We ran DFT (PBEsol) on AgLi2Bi [Fm-3m] (remark: doubtful: the cell's symmetry or starting geometry may have kept it from a lower structure) and found that its volume of the conventional unit cell is 287.6 Å³, its number of atoms in the cell is 16 and its volume per atom is 17.97 Å³. We ran DFT (PBEsol) on Al₂C [No. 194] and found that its volume of the conventional unit cell is 78.67 Å³, its number of formula units Z is 2 and its volume per atom is 13.11 Å³. When PbAlGaO4 [Cc] is calculated with DFT-LDA, the volume of the conventional unit cell (28 atoms) is 393.4 Å³. We ran r2SCAN meta-GGA on YIrZn₂ [No. 62] and found that its volume of the conventional unit cell is 293.1 Å³ and its number of atoms in the cell is 16.